formula	symmetry	system	theory	remark	result	experimental value
Cu4O(PO4)2	P-1, No. 2	neutral Cu vacancy defect, site 2i at 0.39 0.61 0.76, Cu-rich	r2SCAN	-	formation energy without structural relaxation 4.06 eV; change in net magnetic moment 1.1 μB	-
PbCe4S8	C2/m, No. 12	-	r2SCAN+rVV10	-	density of states at the Fermi level with spin-orbit coupling 1.58 per eV per atom	-
non-crystalline Si0.71Mg0.29O1.71	-	-	r2SCAN+rVV10	a learned potential made the glass	mass per unit volume 2.52 g cm⁻³	-
K2CuVS4	Fddd	-	r2SCAN with spin–orbit coupling	The undoped crystal's own electrons and holes change the coefficient by 10 μV/K or more up to 10¹⁸ per cm³ at 900 K, and the second set's often at heavier doping and lower temperature too. Those values hang on the gap, and on giving electrons and holes the same relaxation time. r2SCAN usually makes a gap too narrow. HSE06 gives these bands a gap of 2.29 eV	a-axis Seebeck coefficient α_a (undoped, T = 900 K) 466 μV/K; Seebeck coefficient along b at zero doping and T = 900 K -217 μV/K	-
CaY2VO6	P1, No. 1	-	r2SCAN+U	-	net magnetization 0.090 T	-
Si2S3O	C2, No. 5	+2% biaxial strain in the (010) plane	HSE06	-	lowest q = 0 optical phonon frequency ν_opt (minus sign if imaginary) 97.48 cm-1	-
Ba2AuZn4Ga3	P-4m2, No. 115	-	r2SCAN	-	electric field gradient V_zz at Ba -3.08 ×10²¹ V/m²; (V_xx − V_yy)/V_zz at the Ba site 0.22; abs(C_Q) for Ba 17.6 MHz; highest pure quadrupole resonance frequency of barium 8.86 MHz	-
YCuS2	Pnma, No. 62	Zr atom occupying an Y lattice site	r2SCAN with HSE06 band edges	-	(+/0) thermodynamic transition level above the valence band edge 1.86 eV; (+/0) thermodynamic transition level below the conduction band edge 0.81 eV	-
Cr(N2H5)2(SO4)2 (chromium(II) hydrazinium sulfate)	P-1, No. 2	-	r2SCAN+rVV10 shifted to the HSE06 gap	-	energy at which direct absorption first reaches 1 per micrometre 5.70 eV; calculated absorption onset relative to the band gap 1.33 eV; energy at which direct absorption first reaches 10 per micrometre 6.05 eV; direct absorption coefficient at 589 nm 0.00 per μm; ideal solar cell efficiency for a 0.5 μm thick absorber with direct absorption only 0.0 %	-
Hf3GeN2	P63/mmc	-	r2SCAN	-	highest lattice vibrational frequency 538 cm-1; mean phonon frequency 260 cm-1; Debye temperature from the mean lattice vibrational frequency 500 K; largest gap in the vibrational density of states (VDOS) 223 cm-1; ZPE 48.4 meV per atom; specific heat at constant volume at 298 K 0.199 J/(g K)	-
MgAl2O4	Cm	-	r2SCAN	-	convex hull distance ΔE_hull 25 meV per atom; cohesive energy 6.12 eV per atom; theoretical density 3.59 g cm⁻³	MgAl2O4 (Fd-3m): cohesive energy 6.101 eV per atom; MgAl2O4 (spinel): density 3.56 g/cm³ (fused grain, 70.6% Al2O3, 28.8% MgO)
hexagonal TaGe2(0001)/trigonal Mg4Nb2O9(0001) junction	-	-	r2SCAN+rVV10	-	shortest nearest-neighbour distance across the interface 2.12 Å; dipole-induced potential shift at the interface 2.07 eV	-